DFT results

Fe₅Co₂ (#12) by MACE-MPA-0 (machine-learned potential) -> unit cell volume 164.6 Å³, number of formula units Z 2
Cu3O (P-31m) by HSE -> unit cell volume 88.20 Å³, number of formula units Z 2
Mg₇Pb (#187) by GGA-PBEsol -> unit cell volume 184.6 Å³, number of atoms in the cell 8
mixed-valence perovskite CsAuBr₃ by PET-OMat-S (machine-learned potential) -> conventional cell volume (20 atoms) 749.0 Å³
BaSrZr₂O₆ (#38) by GGA-PBE -> conventional cell volume 297.0 Å³, number of formula units Z 2
MgV3O8 (P21/c) by r2SCAN+U -> unit cell volume 595.7 Å³, number of atoms in the cell 48
C₁₆H₉F₄IN₄O (#2) by r2SCAN+rVV10 -> cell volume V 763.0 Å³, number of formula units Z 2, volume per atom 10.90 Å³
AgCuGa4 (P4/mmm) by r²SCAN -> unit-cell volume (6 atoms) 104.9 Å³
AgLaTe2 (R-3m) by optB88-vdW -> unit-cell volume (hexagonal axes, Z = 3) 376.8 Å³, volume per atom 31.40 Å³
Hf5ZrCN5 (Cm) by GGA-PBEsol -> cell volume 277.4 Å³, number of atoms in the cell 24
Ag₄ZnS₃ (#29) by r²SCAN -> cell volume (64 atoms) 1289 Å³, volume per atom 20.14 Å³
BaGa₂Sb (#99) by SCAN+rVV10 -> cell volume V 115.4 Å³, number of atoms in the cell 4
BeAl₂SiAs₄ (#7) by r²SCAN -> cell volume V (Z = 2) 333.8 Å³
CdSiAs₂ (cadmium silicon arsenide) (#115) by vdW-DF2 -> unit cell volume 109.3 Å³, number of formula units Z 1
PbGe (#44) by r²SCAN -> unit cell volume 507.1 Å³, number of atoms in the cell 16
NbAs (Cc) by PET-OMAD-S (machine-learned potential) -> conventional cell volume (Z = 4) 137.6 Å³
CdCl₂ (cadmium chloride) (#164) by r2SCAN+D4 -> unit cell volume 75.30 Å³, number of atoms in the cell 3, volume per atom 25.10 Å³
Ca2MgOsO6 (Fm-3m) by GGA-PBEsol -> cell volume V (40 atoms) 464.4 Å³, volume per atom 11.61 Å³
Al (Fm-3m) by r²SCAN -> volume of the conventional unit cell (4 atoms) 63.43 Å³
Al₅Ga₃N₈ (#8) by PET-MAD-S 1.6+D3(BJ) (machine-learned potential) -> unit cell volume 341.7 Å³, number of formula units Z 2
K2Cu2ThS4 (C2/m) by r²SCAN -> unit-cell volume (Z = 2) 416.9 Å³, volume per atom 23.16 Å³
Mn₇Ga₂O₆ (#12) by HSE -> unit cell volume 404.8 Å³, number of atoms in the cell 30
CaAuSi₂ (#194) by AM05 -> volume of the conventional unit cell (8 atoms) 157.7 Å³, volume per atom 19.72 Å³
Ce₂LiCuO₂S₂ (#11) by SevenNet-l3i5 (machine-learned potential) -> cell volume 265.1 Å³, number of formula units Z 2
TaZn₃ (#139) by HSEsol -> unit cell volume 236.1 Å³, number of atoms in the cell 16
GaAl₂P₃ (#156) by GGA-PBEsol -> unit cell volume 122.1 Å³, number of atoms in the cell 6
HfIrSn (#216) by r²SCAN -> cell volume V 253.9 Å³, number of formula units Z 4
CoAg (Amm2) by GGA-PBE -> conventional cell volume (Z = 2) 58.38 Å³, volume per atom 14.59 Å³
Ga₂AsI (#156) by rVV10 -> unit-cell volume 520.9 Å³, number of atoms in the cell 16
HfGe₂SiO₈ (#6) by MACE-MPA-0 (machine-learned potential) -> unit cell volume 119.4 Å³, number of atoms in the cell 12
fluorite-type AuGa₂ by GGA-PBE -> unit-cell volume 239.4 Å³, number of atoms in the cell 12
Sr₂NiSi₃ (#25) by SevenNet-l3i5 (machine-learned potential) -> unit cell volume 133.4 Å³, number of atoms in the cell 6